{"formula": "PdK2F4", "sg": "P4/mmm, #123", "xc": "rev-vdW-DF2", "unit cell volume (7 atoms) [Å³]": 129.6, "volume per atom [Å³]": 18.51}
{"formula": "rutile TiO2", "xc": "DFT-PBEsol", "unit cell volume [Å³]": 61.95, "number of formula units Z": 2}
{"formula": "FeOCl-type HfNCl", "xc": "vdW-DF3-opt1", "unit cell volume [Å³]": 114.2, "number of formula units Z": 2}
{"formula": "LaY2Bi2SeF", "sg": "P63/mmc", "xc": "DFT-r2SCAN", "unit cell volume [Å³]": 380.7, "number of atoms in the cell": 14}
{"formula": "HfSnGe2O7", "sg": "C2, #5", "xc": "optPBE-vdW", "unit cell volume [Å³]": 309.4, "number of atoms in the cell": 22}
{"formula": "Pd5S5O3", "sg": "Cm, #8", "xc": "DFT-PBEsol", "unit cell volume (Z = 2) [Å³]": 419.5, "volume per atom [Å³]": 16.14}
{"formula": "CdZr3Se", "sg": "Cmcm", "xc": "DFT-PBEsol", "unit cell volume [Å³]": 431.6, "number of formula units Z": 4}
{"formula": "Li2NH14B3", "sg": "Pnma, #62", "xc": "DFT-r2SCAN", "unit cell volume (80 atoms) [Å³]": 628.8, "volume per atom [Å³]": 7.860}
{"formula": "TiZrHfN3", "sg": "Imm2, #44", "xc": "SevenNet-l3i5 (machine-learned potential)", "unit cell volume (12 atoms) [Å³]": 135.2}
{"formula": "Pt6NiCoMn8", "sg": "Cmmm, #65", "xc": "DFT-r2SCAN", "unit cell volume [Å³]": 448.6, "number of atoms in the cell": 32, "volume per atom [Å³]": 14.02}
{"formula": "PtRhScMg", "sg": "F-43m, #216", "xc": "PET-MAD-S 1.6 (machine-learned potential)", "unit cell volume [Å³]": 255.0, "number of atoms in the cell": 16}
{"formula": "CuNi4Mo", "sg": "I422, #97", "xc": "EAM (force field)", "unit cell volume [Å³]": 162.9, "number of atoms in the cell": 12}
{"formula": "GaInPSb", "sg": "Cm, #8", "xc": "r2SCAN+rVV10", "unit cell volume (16 atoms) [Å³]": 431.1}
{"formula": "Al4NiCuRu2", "sg": "P4mm, #99", "xc": "r2SCAN+rVV10", "unit cell volume (8 atoms) [Å³]": 102.2, "volume per atom [Å³]": 12.77}
{"formula": "GaInPt4Hf4Sb2", "sg": "I-4, #82", "xc": "DFT-HSE06", "unit cell volume (24 atoms) [Å³]": 495.0}
{"formula": "MoWO6", "sg": "P4/nmm, #129", "xc": "PET-MAD-S 1.6 (machine-learned potential)", "unit cell volume [Å³]": 225.3, "number of formula units Z": 2}
{"formula": "Al4SeS3Cl4", "sg": "P3m1, #156", "xc": "rVV10", "unit cell volume [Å³]": 290.5, "number of atoms in the cell": 12}
{"formula": "GaAs", "sg": "P63/mmc", "xc": "RPBE", "unit cell volume (Z = 2) [Å³]": 83.46}
{"formula": "PtHf2Se4Te2", "sg": "Cm, #8", "xc": "vdW-DF3-opt2", "unit cell volume [Å³]": 455.7, "number of formula units Z": 2, "volume per atom [Å³]": 25.32}
{"formula": "Al2GaN2As", "sg": "Cm, #8", "xc": "DFT-r2SCAN", "unit cell volume (12 atoms) [Å³]": 166.9}
{"formula": "ZnCdMgTe3", "sg": "Imm2, #44", "xc": "DFT (LDA)", "unit cell volume [Å³]": 367.5, "number of formula units Z": 2}
{"formula": "HfZr2S6", "sg": "Immm", "xc": "DFT-PBEsol", "unit cell volume [Å³]": 353.1, "number of formula units Z": 2}
{"formula": "AuTa3", "sg": "P4/mmm, #123", "xc": "DFT-r2SCAN", "unit cell volume (4 atoms) [Å³]": 70.97}
{"formula": "LaY3GePTe2", "sg": "Pm", "xc": "DFT-r2SCAN", "unit cell volume (Z = 1) [Å³]": 224.6}